1. LaCoNiAs2 in P4/nmm, No. 129: r2SCAN plasma frequency 3.59 eV, rms Fermi velocity 3.83 ×10⁵ m/s, resistivity times mean free path 16.8 ×10⁻¹⁶ Ω m², lowest plasma frequency 2.61 eV, highest plasma frequency 3.99 eV, resistivity times mean free path along best axis 14.1 ×10⁻¹⁶ Ω m²
2. Cu2ZnGeS1.5Se2.5 in I-42m, random alloy: HSE06 calculated band gap 1.09 eV
3. PbSe2 (lead diselenide) in Pnnm, No. 58: QSGW calculated band gap 1.15 eV
4. HgGaSi5As3 in P1, No. 1: r²SCAN+rVV10 formation energy -0.06 eV per atom
5. Ba3Ni6V2O8(AsO4)4 in P1: r²SCAN+U volume 12.8 Å³ per atom
6. SrMgCoF6 in P-31c, No. 163: r²SCAN+U mean phonon frequency (Sr) 137 cm-1, mean phonon frequency (Mg) 352 cm-1, mean phonon frequency (Co) 221 cm-1, mean phonon frequency (F) 279 cm-1
7. SrBiVO5 in P-1, No. 2, for T = 300 K: r2SCAN lattice thermal conductivity (a) 2.7 W/(m K), lattice thermal conductivity (b) 2.2 W/(m K), lattice thermal conductivity (c) 2.7 W/(m K)
8. Tl2HfSe3 in P21/m, No. 11, (0 1 0) facet, 4.0 Å thick film: HSE06 calculated smallest direct gap 2.816 eV
9. Ag2Zn2Sn in P4/mbm: r2SCAN field gradient Vzz (Sn) -9.45 ×10²¹ V/m², field gradient's asymmetry (Sn) 0.00
10. NaCa2IO6 in P21/c, No. 14, N-for-O substitution, 4e (0.18, 0.17, 0.45), μ_i from equilibrium with the host's decomposition phases: r²SCAN with HSE06 band edges formation energy with Fermi level in mid gap 5.06 eV
11. La2CoAgN in P4/mmm: r2SCAN volume 20.7 Å³ per atom
12. monoclinic hafnium oxide, complex of an interstitial H atom and a Mg-for-Hf substitution: HSE06 binding energy (positive if they attract) (Mg_Hf(-2) + H_i(+1) → Mg_Hf–H_i(-1)) 1.08 eV, binding energy (positive if they attract) (Mg_Hf(-2) + H_i(-1) → Mg_Hf–H_i(-3)) -0.25 eV
13. CuInSiS4 in I-4, No. 82, for T = 600 K: r2SCAN lattice thermal conductivity within one 100 nm grain (a) 1.7 W/(m K), lattice thermal conductivity within one 100 nm grain (b) 1.7 W/(m K), lattice thermal conductivity within one 100 nm grain (c) 2.3 W/(m K)
14. Ca2AgZn4Al3 in P-4m2, No. 115: r2SCAN width of hyperbolic range 0.00 eV, mean interband ε2 from 800 to 2500 nm 27
15. PdSO4 in Cc: r²SCAN+rVV10 elastic constant (C11) 135 GPa, elastic constant (C12) 52.1 GPa, elastic constant (C13) 5.5 GPa, elastic constant (C22) 133 GPa, elastic constant (C23) 4.7 GPa, elastic constant (C33) 31.5 GPa
16. Y3Rh9Sn3P2 in P-62m, No. 189: r2SCAN bulk modulus 168 GPa